{"formula": "AlB₄N₅", "sg": "R3m", "xc": "MACE-MPA-0 (machine-learned potential)", "unit cell volume (hexagonal axes, Z = 3) [Å³]": 205.5, "volume per atom [Å³]": 6.849}
{"formula": "Na₄BaP₂", "sg": "R3̄m", "xc": "B3PW91", "unit cell volume (hexagonal axes) [Å³]": 537.1, "number of atoms in the cell": 21, "volume per atom [Å³]": 25.58}
{"formula": "In₂SnS₅", "sg": "P1̄", "xc": "r2SCAN+rVV10", "cell volume [Å³]": 742.7, "number of atoms in the cell": 32}
{"formula": "CuNbO₃", "sg": "C2/m", "xc": "r²SCAN", "conventional cell volume (40 atoms) [Å³]": 549.3}
{"formula": "hcp lutetium", "xc": "GGA-PBE", "volume of the conventional unit cell (2 atoms) [Å³]": 57.92}
{"formula": "MgGeO₃ (magnesium metagermanate)", "sg": "C2/m", "xc": "r²SCAN", "unit cell volume [Å³]": 216.8, "number of formula units Z": 4}
{"formula": "MnCoSn2O6", "sg": "R3", "xc": "GGA-PBEsol", "cell volume V (hexagonal axes) [Å³]": 344.2, "number of formula units Z": 3}
{"formula": "MgPt₃", "sg": "R3̄m", "xc": "r²SCAN", "cell volume V (hexagonal axes, 36 atoms) [Å³]": 623.2}
{"formula": "Ba₂SnNbO₆", "sg": "Fm3̄m", "xc": "vdW-DF-cx", "unit cell volume (40 atoms) [Å³]": 602.9}
{"formula": "orthorhombic tridymite (silica)", "sg": "C222₁", "xc": "MACE-MPA-0 (machine-learned potential)", "conventional cell volume (24 atoms) [Å³]": 379.1, "volume per atom [Å³]": 15.80}
{"formula": "FeBr₃ (iron(III) bromide)", "sg": "P6₃/mcm", "xc": "r2SCAN+rVV10", "volume of the unit cell [Å³]": 221.3, "number of formula units Z": 2, "volume per atom [Å³]": 27.66}
{"formula": "Sc₃GeN", "sg": "P4/mbm", "xc": "PET-MAD-S 1.6 (machine-learned potential)", "volume of the conventional unit cell (Z = 2) [Å³]": 163.6}
{"formula": "Ga2AlSbAs2", "sg": "C222", "xc": "AM05", "conventional cell volume [Å³]": 483.8, "number of formula units Z": 4, "volume per atom [Å³]": 20.16}
{"formula": "Pb4GeS2Se3", "sg": "R3m", "xc": "GGA-PBEsol", "cell volume (hexagonal axes, 30 atoms) [Å³]": 776.0, "volume per atom [Å³]": 25.87}
{"formula": "HfZrN2", "sg": "R-3m", "xc": "GGA-PBEsol", "volume of the conventional unit cell (hexagonal axes, 12 atoms) [Å³]": 139.2}
{"formula": "BaIrO₃ (barium iridate)", "sg": "P6₃/mmc", "xc": "LDA+SOC", "unit cell volume (10 atoms) [Å³]": 138.7}
{"formula": "Nb₅Ge₃C", "sg": "P6₃/mcm", "xc": "r2SCAN+rVV10", "unit cell volume (18 atoms) [Å³]": 273.8, "volume per atom [Å³]": 15.21}
{"formula": "BaPdInSi2", "sg": "I4mm", "xc": "SG4", "volume of the unit cell [Å³]": 216.4, "number of atoms in the cell": 10}
{"formula": "Hf₂SiGeO₈", "sg": "I4̄m2", "xc": "mBEEF", "volume of the unit cell [Å³]": 265.3, "number of atoms in the cell": 24}
{"formula": "Hg₂Zn₃Te₅", "sg": "R3m", "xc": "Stillinger-Weber (force field)", "volume of the conventional unit cell (hexagonal axes) [Å³]": 911.2, "number of formula units Z": 3}
{"formula": "Ca(OH)₂ (calcium hydroxide)", "sg": "Pmn2₁", "xc": "r2SCAN+D3", "volume of the conventional unit cell [Å³]": 102.4, "number of formula units Z": 2, "volume per atom [Å³]": 10.24}
{"formula": "Hg₃MgS₂Se₂", "sg": "Cmm2", "xc": "GGA-PBEsol", "volume of the unit cell [Å³]": 422.8, "number of formula units Z": 2}
{"formula": "Pt₂Al₃", "sg": "P3̄m1", "xc": "MACE-MPA-0 (machine-learned potential)", "volume of the conventional unit cell (5 atoms) [Å³]": 80.80}
{"formula": "Sc₂PbSnO₆", "sg": "P4/mmm", "xc": "GGA-PBE", "unit cell volume [Å³]": 137.4, "number of atoms in the cell": 10}